Simulation summary

Q: What does WC give for cubic RhTa (Pm3̄m)?
A: The reflectance (589 nm) is 34.57 %, the real refractive index (589 nm) is 1.956, the k (589 nm) is 1.794, the real refractive index (193 nm) is 1.245 and the k (193 nm) is 3.001.

Q: What does HSE06+BSE give for monoclinic AsK₂O₄Y (P2/m)?
A: The reflectance (589 nm) is 16.40 % and the real refractive index (589 nm) is 2.361.